DFT results

Formula, Symmetry, System, Method, Remark, CBM depth below vacuum [eV]
rhombohedral Hf3Se5Te, R3, "2D slab, 2 monolayers", DFT (LDA), doubtful, 5.2
MoS2 (molybdenum sulfide), -, "2D slab, bilayer, one layer rotated by 180°, S directly above S", MS2, -, 4.3
rhombohedral ordered HgS0.6Se0.4(11-20) slab, R3m, 4.2-Å-thick slab, DFT (LDA), -, 4.2
CaCrO4, I41/amd, "(110) surface, 10.4 Å film", DFT (PBE), doubtful, 5.3